Computed values

Compound  Symmetry  Method  Remark  Magnetic moment [μB per formula unit]
K2ThF6  P-31m, #162  PBE0  -  0.00
MgTaCo4Ga2  P4/mmm, #123  PBEsol+SOC  another spin order may be lower  1.10
(H3O)NO3  R3, #146  r2SCAN+rVV10  -  0.00
Li4Mn4NiAs4  P4mm, #99  r2SCAN  -  0.00
HfV3O6  R3, #146  r2SCAN  the magnetic order is undecided  0.00
rock-salt HoTe  Fm-3m  r2SCAN+rVV10  4f moments left out  0.00
skippenite (Bi2TeSe2)  -  r2SCAN+D4  -  0.00
ThCoCu4  Cmmm, #65  r2SCAN  -  0.00
TiFeBe4  Cmmm, #65  r2SCAN  -  1.01
Mg2SnN  Pbcm, #57  r2SCAN  -  0.00
Rb3AuGe4  Pmmn, #59  HSE06  -  0.00
PdAuHg  P4mm, #99  r2SCAN  -  0.00
MgMnTiO4  P4322  r2SCAN+U  -  0.00
hexagonal Nd(OH)3  -  r2SCAN+rVV10  4f moments left out  0.00
Rb2NaSbSeS3  Cm  r2SCAN+rVV10  -  0.00
Li2ScIrO6  P2_1/c, #14  r2SCAN  -  0.00
BaIr2BeB  I4mm, #107  r2SCAN  -  0.00
TiMnAl2  P4/mmm, #123  LDA (VWN)  -  2.30
cubic MoF6  Im-3m, #229  HSE06+D3  -  0.00
Li4GeO4  P-42_1c, #114  r2SCAN  -  0.00
Mn3O4F2  P4_2/mnm, #136  r2SCAN+U  -  11.00
PdCo8  I4/mmm, #139  optB88-vdW  -  13.47
HfMn3Co3Ni  R-3m, #166  OFR2  -  14.09
MoWCo6  Cmmm  r2SCAN  another spin order may be lower  4.43
PdSe2  Pnnm, #58  r2SCAN  -  0.00
BiCdO2I  P21/m  r2SCAN+rVV10  -  0.00
CsAuHg  P4/nmm  r2SCAN  -  0.00
L12 Ni3Au  -  PBEsol  doubtful; another spin order may be lower  1.46
Th2AsON  Cmmm, #65  r2SCAN  -  0.00
Cs2AgYF6  Fm-3m, #225  HSE06  -  0.00
FeO  P4/nmm, #129  r2SCAN  -  0.00
Sr2Ca2Bi2S  I4/mmm, #139  r2SCAN+rVV10  -  0.00